{"compound": "Mg2Ir5GeB2", "space_group": "P4/mbm", "method": "DFT (r2SCAN)", "wavelength (dip in reflectance) [nm]": 690, "reflectance (dip in reflectance) [%]": 42}
{"compound": "YAu", "space_group": "Pnma", "method": "DFT (r2SCAN)", "wavelength (dip in reflectance) [nm]": 400, "reflectance (dip in reflectance) [%]": 33}
{"compound": "Sr2Al3", "space_group": "Fdd2", "method": "DFT (r2SCAN)", "wavelength (dip in reflectance) [nm]": 400, "reflectance (dip in reflectance) [%]": 50}
{"compound": "GdPt4In", "space_group": "F-43m", "method": "DFT (r2SCAN)", "wavelength (dip in reflectance) [nm]": 700, "reflectance (dip in reflectance) [%]": 53}
{"compound": "TaAu3", "space_group": "P4/mmm", "method": "DFT (r2SCAN)", "wavelength (dip in reflectance) [nm]": 440, "reflectance (dip in reflectance) [%]": 41}
{"compound": "Heusler ScPt2Sn", "method": "DFT (r2SCAN)", "wavelength (dip in reflectance) [nm]": 450, "reflectance (dip in reflectance) [%]": 30}
{"compound": "Ti3Ir2Zn", "space_group": "P-3m1", "method": "DFT (r2SCAN)", "wavelength (dip in reflectance) [nm]": 510, "reflectance (dip in reflectance) [%]": 44}
{"compound": "Ni2AlSi3", "space_group": "C222_1", "method": "DFT (r2SCAN)", "wavelength (dip in reflectance) [nm]": 660, "reflectance (dip in reflectance) [%]": 44}
{"compound": "Sc4Ru3Al", "space_group": "R-3m", "method": "DFT (r2SCAN)", "wavelength (dip in reflectance) [nm]": 440, "reflectance (dip in reflectance) [%]": 41}
{"compound": "TmSnGe", "space_group": "Cmcm", "method": "DFT (r2SCAN)", "wavelength (dip in reflectance) [nm]": 530, "reflectance (dip in reflectance) [%]": 49}
{"compound": "Hf2NiN", "space_group": "Cmcm", "method": "DFT (r2SCAN)", "wavelength (dip in reflectance) [nm]": 530, "reflectance (dip in reflectance) [%]": 48}
{"compound": "Y4SbPSe2", "space_group": "P2/m", "method": "r2SCAN+rVV10", "wavelength (dip in reflectance) [nm]": 710, "reflectance (dip in reflectance) [%]": 14}